Calculated properties

When La on Zr's site next to Sr on Zr's site in monoclinic ZrO2 (space group P21/c) is calculated with PBE0, the E_bind for La_Zr^{-} + Sr_Zr^{2-} -> (La_Zr-Sr_Zr)^{3-} (energy cost of separating the pair) is -0.18 eV.

When ZnPt2Rh (space group Cmmm) (biaxial ε∥ = -1.5%, (001) plane) is calculated with DFT-HSE06, the lowest zone-centre optic mode frequency (negative when imaginary) is 77.18 1/cm.

When Cr2Zn2Al7 (space group C2/m) is calculated with DFT-r2SCAN, the ρλ figure of merit along the worst transport axis is 32.9 ×10⁻¹⁶ Ω m².

When Sr2InSn (space group P21/m) is calculated with DFT-r2SCAN, the interband imaginary permittivity ε″ at 3 eV is 11 and the interband imaginary permittivity ε″ at 5 eV is 5.1.